First-principles data

Crystal, Symmetry, Functional, Result
BaSrPdF6, Aea2, DFT (r2SCAN), first-neighbor distance r(Pd–F) 1.98 Å; first-neighbor distance r(Sr–F) 2.52 Å; first-neighbor distance r(Ba–F) 2.61 Å
CoMg2La, No. 63, DFT (r2SCAN), first-neighbor distance r(Mg–Co) 2.76 Å; first-neighbor distance r(La–Co) 2.97 Å
Zn5Ni5La2, No. 47, DFT (r2SCAN), shortest Ni–Ni distance 2.47 Å; first-neighbor distance r(Ni–Zn) 2.51 Å; first-neighbor distance r(La–Ni) 2.97 Å
NpDy2N4, No. 55, DFT (r2SCAN), first-neighbor distance r(Np–N) 2.02 Å; first-neighbor distance r(Dy–N) 2.33 Å
RhYPO, No. 129, DFT (r2SCAN), first-neighbor distance r(Y–O) 2.25 Å; first-neighbor distance r(Rh–P) 2.34 Å
Ni2MgF6, No. 162, r2SCAN+U, first-neighbor distance r(Mg–F) 2.01 Å; first-neighbor distance r(Ni–F) 2.01 Å
In2Rh2Ba, No. 139, DFT (r2SCAN), first-neighbor distance r(Rh–In) 2.64 Å; first-neighbor distance r(Ba–Rh) 3.59 Å
AuRbPo, No. 51, r2SCAN+rVV10, first-neighbor distance r(Au–Po) 2.72 Å; first-neighbor distance r(Rb–Au) 3.60 Å